Y2AgZnAs2O2 in P-4m2 by DFT-r2SCAN → averaged Y self-IFC 177 N/m, averaged Ag self-IFC 81 N/m, averaged Zn self-IFC 67 N/m, averaged As self-IFC 98 N/m, averaged O self-IFC 176 N/m
Ga3N2 in P-4m2 by DFT-r2SCAN → crystallographic density D_x 6.05 g/cc, energy relative to competing phases 32 meV/atom, cohesive energy per atom 4.11 eV/atom, density of states at the Fermi energy 0.04 per eV per atom
Ba2NiPdN in P4/mmm by DFT-r2SCAN → Ba 5p PDOS per atom integrated over occupied states 6.0, centroid of the occupied Ba 5p PDOS (E_F = 0) -13.44 eV, Ni 3d PDOS per atom integrated over occupied states 8.6, centroid of the occupied Ni 3d PDOS (E_F = 0) -2.18 eV, Pd 4d PDOS per atom integrated over occupied states 9.7, centroid of the occupied Pd 4d PDOS (E_F = 0) -2.09 eV
K2PtAs2 in Cmcm by r²SCAN+rVV10 shifted to the HSE06 gap → RI (long-wavelength limit) 3.05, electronic contribution to the dielectric constant 9.32, n(589 nm) 4.08, Δn (long-wavelength limit) 0.469, optical birefringence at 589 nm 1.002, direct absorption edge (α = 1 μm⁻¹) 1.46 eV
MgCu4P2 in R-3m by DFT-r2SCAN → elastic tensor component C11 184 GPa, elastic tensor component C12 119 GPa, elastic tensor component C13 64.7 GPa, elastic tensor component C33 131 GPa, elastic tensor component C44 9.7 GPa, elastic tensor component C14 11.7 GPa
SrLaIr in P21/m, Pt_{Ir} center, site fraction 1/8 by vdW-DF-C09 (remark: doubtful: it includes the strain energy of another functional's geometry) → substitution energy -1.1 eV
L12 Cu3Ag in Pm-3m by revTPSS → crystallographic density D_x 9.79 g/cc, density of states at the Fermi energy 0.30 per eV per atom
C11H20N2O3 in P1 by r²SCAN+rVV10 → elastic tensor component C11 21.4 GPa, elastic tensor component C12 13.7 GPa, elastic tensor component C13 8.0 GPa, elastic tensor component C22 38.3 GPa, elastic tensor component C23 10.0 GPa, elastic tensor component C33 17.8 GPa